Simulation summary

r2SCAN gives the (110) surface of Na6MgCl8 in Fm-3m a γ_surf of 0.32 J/m2. r2SCAN predicts that the (33-1) face of Cd3Se2S in Cc, no. 9 has a γ_surf of 0.40 J/m2. r2SCAN gives the (11-20) face of La3Mg3Ni2Rh in P-62m, no. 189 (spin-restricted) a γ_surf of 0.89 J/m2. r2SCAN predicts that the (20-21) surface of La2CuGa3 in P6/mmm has a γ_surf of 0.98 J/m2.